First-principles data

We ran rev-vdW-DF2 on Br$_6$PtSn in R$\bar{3}$ and found that its unit cell volume (hexagonal axes, Z = 3) is 743.5 Å³.
We ran r2SCAN+rVV10 on Cl$_5$GaPu in C2/c and found that its unit cell volume (28 atoms) is 847.8 Å³ and its volume per atom is 30.28 Å³.
When C$_6$H$_2$Al$_2$Cl$_2$O$_4$ in P$\bar{1}$ is calculated with HSE06+D3, the unit cell volume (Z = 1) is 206.0 Å³.
When CuSnSr in P6$_3$/mmc is calculated with HISS+SOC, the unit cell volume (Z = 2) is 165.8 Å³.
When Br$_5$ClLiRbSn in P1 is calculated with HSE, the unit cell volume (9 atoms) is 317.5 Å³.
When Ir$_2$ScTh in Fm$\bar{3}$m is calculated with r²SCAN, the unit cell volume (16 atoms) is 321.3 Å³ and the volume per atom is 20.08 Å³.
When BaCeAg2Br8 in P-1 is calculated with r2SCAN+rVV10, the unit cell volume is 390.7 Å³ and the number of atoms in the cell is 12.
We ran r²SCAN on O$_2$PdRb$_2$ in Immm and found that its unit cell volume is 178.9 Å³ and its number of formula units Z is 2.
When BiCa$_4$ClS$_2$ in I4/mmm is calculated with OFR2, the unit cell volume (Z = 2) is 410.1 Å³ and the volume per atom is 25.63 Å³.
When O$_4$ScTa in P2$_1$ is calculated with MACE-MPA-0 (machine-learned potential), the unit cell volume is 134.4 Å³ and the number of formula units Z is 2.
We ran r²SCAN on Al7O2F17 in C2/c and found that its unit cell volume (104 atoms) is 1167 Å³.
We ran GGA-PBE on La$_2$S$_5$Sn in Pbam and found that its unit cell volume is 365.2 Å³, its number of formula units Z is 2 and its volume per atom is 22.82 Å³.